| formula | symmetry | case | theory | remark | result |
|---|---|---|---|---|---|
| La3BiO7 | No. 63 | electron carriers | HSE06+SOC | - | max. power factor/τ (T = 300 K) 3.4 ×10¹⁰ W/(m K² s); max. power factor/τ (T = 600 K) 8.9 ×10¹⁰ W/(m K² s); max. power factor/τ (T = 900 K) 15 ×10¹⁰ W/(m K² s) |
| α-cristobalite SiO2 | P41212 | holes | r2SCAN+SOC | - | max. power factor/τ (T = 300 K) 13 ×10¹⁰ W/(m K² s); max. power factor/τ (T = 600 K) 34 ×10¹⁰ W/(m K² s); max. power factor/τ (T = 900 K) 44 ×10¹⁰ W/(m K² s) |
| AgBiOS | No. 129 | electron carriers | HSE06+SOC | - | peak thermoelectric power factor per relaxation time at 300 K for a thermopower magnitude of 100 μV/K or more 2.2 ×10¹⁰ W/(m K² s); peak thermoelectric power factor per relaxation time at 600 K for a thermopower magnitude of 100 μV/K or more 7.2 ×10¹⁰ W/(m K² s) |
| Sr2VN3 | No. 64 | valence-band holes | r2SCAN+SOC | - | max. power factor/τ (T = 300 K) 14 ×10¹⁰ W/(m K² s); max. power factor/τ (T = 600 K) 24 ×10¹⁰ W/(m K² s); max. power factor/τ (T = 900 K) 31 ×10¹⁰ W/(m K² s) |
| Bi3ScS6 | No. 11 | electron carriers | HSE06+SOC | - | max. power factor/τ (T = 300 K) 4.3 ×10¹⁰ W/(m K² s); max. power factor/τ (T = 600 K) 9.3 ×10¹⁰ W/(m K² s); max. power factor/τ (T = 900 K) 12 ×10¹⁰ W/(m K² s) |
| NaZn(CO3)(OH) | Pc | holes | HSE06+SOC | - | max. power factor/τ (T = 300 K) 18 ×10¹⁰ W/(m K² s); max. power factor/τ (T = 900 K) 35 ×10¹⁰ W/(m K² s) |
| Ge2TeSe | Pmc21 | electrons | HSE06+SOC | - | peak thermoelectric power factor per relaxation time at 600 K for a thermopower magnitude of 100 μV/K or more 20 ×10¹⁰ W/(m K² s) |
| Ba2Ge | Pnma | electrons | HSE06+SOC | - | peak thermoelectric power factor per relaxation time at 900 K for a thermopower magnitude of 100 μV/K or more 16 ×10¹⁰ W/(m K² s) |
| ordered InSe0.25S0.75 | No. 31 | electron carriers | r2SCAN+SOC | The undoped crystal's own electrons and holes change the coefficient by 10 μV/K or more up to 10¹⁸ per cm³ at 900 K, and the second set's often at heavier doping and lower temperature too. Those values hang on the gap, and on giving electrons and holes the same relaxation time. r2SCAN usually makes a gap too narrow. HSE06 gives these bands a gap of 1.48 eV | max. power factor/τ (T = 300 K) 3.3 ×10¹⁰ W/(m K² s); max. power factor/τ (T = 600 K) 9.4 ×10¹⁰ W/(m K² s); max. power factor/τ (T = 900 K) 19 ×10¹⁰ W/(m K² s) |
| BaBe2(BO3)2 | Fddd | electrons | r2SCAN+SOC | - | peak thermoelectric power factor per relaxation time at 300 K for a thermopower magnitude of 100 μV/K or more 7.1 ×10¹⁰ W/(m K² s) |
| Zn5Te4S | Imm2 | holes | HSE06+SOC | - | max. power factor/τ (T = 300 K) 5.5 ×10¹⁰ W/(m K² s); max. power factor/τ (T = 600 K) 11 ×10¹⁰ W/(m K² s); max. power factor/τ (T = 900 K) 17 ×10¹⁰ W/(m K² s) |
| ordered SnSe0.5S0.5 | No. 31 | electron carriers | HSE06+SOC | - | max. power factor/τ (T = 300 K) 14 ×10¹⁰ W/(m K² s); max. power factor/τ (T = 600 K) 43 ×10¹⁰ W/(m K² s); max. power factor/τ (T = 900 K) 79 ×10¹⁰ W/(m K² s) |
| NaAlP2O7 | P21/c | holes | HSE06+SOC | - | max. power factor/τ (T = 300 K) 8.3 ×10¹⁰ W/(m K² s) |
| Be2Si2As3P | No. 5 | electron carriers | HSE06+SOC | - | peak thermoelectric power factor per relaxation time at 300 K for a thermopower magnitude of 100 μV/K or more 7.6 ×10¹⁰ W/(m K² s); peak thermoelectric power factor per relaxation time at 600 K for a thermopower magnitude of 100 μV/K or more 28 ×10¹⁰ W/(m K² s) |
| CdBeS2 | No. 26 | electron carriers | r2SCAN+SOC | - | max. power factor/τ (T = 300 K) 2.1 ×10¹⁰ W/(m K² s); max. power factor/τ (T = 600 K) 5.6 ×10¹⁰ W/(m K² s); max. power factor/τ (T = 900 K) 10 ×10¹⁰ W/(m K² s) |
| Hg2ZnSe3 | No. 9 | valence-band holes | HSE06+SOC | - | peak thermoelectric power factor per relaxation time at 300 K for a thermopower magnitude of 100 μV/K or more 5.8 ×10¹⁰ W/(m K² s); peak thermoelectric power factor per relaxation time at 600 K for a thermopower magnitude of 100 μV/K or more 22 ×10¹⁰ W/(m K² s) |
| C14H16N2O8Zn | No. 2 | electron carriers | r2SCAN+SOC | - | max. power factor/τ (T = 300 K) 7.4 ×10¹⁰ W/(m K² s); max. power factor/τ (T = 600 K) 11 ×10¹⁰ W/(m K² s); max. power factor/τ (T = 900 K) 11 ×10¹⁰ W/(m K² s) |
| Mg3BiN | No. 221 | valence-band holes | HSE06+SOC | - | max. power factor/τ (T = 300 K) 4.8 ×10¹⁰ W/(m K² s); max. power factor/τ (T = 600 K) 13 ×10¹⁰ W/(m K² s); max. power factor/τ (T = 900 K) 31 ×10¹⁰ W/(m K² s) |
| half-Heusler ScPdSb | - | valence-band holes | HSE06+SOC | - | peak thermoelectric power factor per relaxation time at 600 K for a thermopower magnitude of 100 μV/K or more 18 ×10¹⁰ W/(m K² s); peak thermoelectric power factor per relaxation time at 900 K for a thermopower magnitude of 100 μV/K or more 36 ×10¹⁰ W/(m K² s) |
| CuPt2S4 | No. 10 | valence-band holes | r2SCAN+SOC | The undoped crystal's own electrons and holes change the coefficient by 10 μV/K or more up to 10¹⁹ per cm³ at 600 K and up to 10²⁰ at 900 K, and the second set's often at heavier doping and lower temperature too. Those values, of which some even have their sign reversed, hang on the gap, and on giving electrons and holes the same relaxation time. r2SCAN usually makes a gap too narrow. HSE06 gives these bands a gap of 0.98 eV | peak thermoelectric power factor per relaxation time at 300 K for a thermopower magnitude of 100 μV/K or more 27 ×10¹⁰ W/(m K² s) |
| Ca3Ga3TaSi2O14 | P321 | holes | HSE06+SOC | The holes are so heavy that they may hop rather than move in bands, which the calculation assumes | max. power factor/τ (T = 300 K) 16 ×10¹⁰ W/(m K² s); max. power factor/τ (T = 600 K) 16 ×10¹⁰ W/(m K² s); max. power factor/τ (T = 900 K) 15 ×10¹⁰ W/(m K² s) |
| SrNiTeO6 | No. 149 | electron carriers | HSE06+SOC | - | max. power factor/τ (T = 300 K) 13 ×10¹⁰ W/(m K² s); max. power factor/τ (T = 600 K) 25 ×10¹⁰ W/(m K² s); max. power factor/τ (T = 900 K) 28 ×10¹⁰ W/(m K² s) |
| Li10B14O25Cl2 | No. 196 | electron carriers | r2SCAN+SOC | - | max. power factor/τ (T = 300 K) 3.6 ×10¹⁰ W/(m K² s); max. power factor/τ (T = 600 K) 4.4 ×10¹⁰ W/(m K² s); max. power factor/τ (T = 900 K) 3.7 ×10¹⁰ W/(m K² s) |
| thallium iodate (TlIO3) | No. 160 | valence-band holes | r2SCAN+SOC | - | max. power factor/τ (T = 300 K) 5.7 ×10¹⁰ W/(m K² s); max. power factor/τ (T = 600 K) 24 ×10¹⁰ W/(m K² s); max. power factor/τ (T = 900 K) 39 ×10¹⁰ W/(m K² s) |